Simulation summary

Crystal; Symmetry; Method; Result
Cd1 Cl1 Hg1 P1; Pmma; r²SCAN+rVV10; conventional cell volume (16 atoms) 438.9 Å³
Co10AlB3; Fm-3m; r²SCAN; "conventional cell volume 1107 Å³; number of atoms in the cell 112"